DFT results

Cd₂OS in Pnma by r²SCAN → Vzz(O) -1.70 ×10²¹ V/m², EFG asymmetry (O) 0.04, magnitude of e²qQ/h at the O site 1.05 MHz, highest O NQR frequency 0.316 MHz, Vzz(S) 3.41 ×10²¹ V/m², EFG asymmetry (S) 0.00
Ga₃CoY₃Si₂ in P6̄2m by r²SCAN → Vzz(Ga) -8.36 ×10²¹ V/m², EFG asymmetry (Ga) 0.04, magnitude of e²qQ/h at the Ga site 34.6 MHz, highest Ga NQR frequency 17.3 MHz, Vzz(Si) -4.27 ×10²¹ V/m², EFG asymmetry (Si) 0.00
MnSO4 in Pmn21 by r2SCAN+U → Vzz(Mn) 3.91 ×10²¹ V/m², EFG asymmetry (Mn) 0.53, magnitude of e²qQ/h at the Mn site 31.2 MHz, highest Mn NQR frequency 8.91 MHz, Vzz(S) -2.02 ×10²¹ V/m², EFG asymmetry (S) 0.03
TaFe4Ni15 in P4/mmm by r²SCAN → Vzz(Ta) 1.06 ×10²¹ V/m², EFG asymmetry (Ta) 0.00, magnitude of e²qQ/h at the Ta site 81.0 MHz, highest Ta NQR frequency 17.4 MHz
InYFr₂Br₆ in Fm3̄m by r2SCAN+rVV10 → Vzz(Fr) 0.00 ×10²¹ V/m², Vzz(Y) 0.00 ×10²¹ V/m², Vzz(In) 0.00 ×10²¹ V/m², Vzz(Br) 9.55 ×10²¹ V/m², EFG asymmetry (Br) 0.00, magnitude of e²qQ/h at the Br site 71.3 MHz
Zn₄NiSc₅ in P4/mmm by r²SCAN → Vzz(Ni) -0.33 ×10²¹ V/m², EFG asymmetry (Ni) 0.00, magnitude of e²qQ/h at the Ni site 1.31 MHz, highest Ni NQR frequency 0.656 MHz
Sr2Ni5Ge4 in Fmmm by r²SCAN → Vzz(Sr) 5.33 ×10²¹ V/m², EFG asymmetry (Sr) 0.47, magnitude of e²qQ/h at the Sr site 39.3 MHz, highest Sr NQR frequency 6.44 MHz, Vzz(Ge) -7.95 ×10²¹ V/m², EFG asymmetry (Ge) 0.89
BiMgO(AsO4) in P-1 by r²SCAN → Vzz(Bi) -78.2 ×10²¹ V/m², EFG asymmetry (Bi) 0.41, magnitude of e²qQ/h at the Bi site 798 MHz, highest Bi NQR frequency 131 MHz, Vzz(Mg) 0.85 ×10²¹ V/m², EFG asymmetry (Mg) 0.19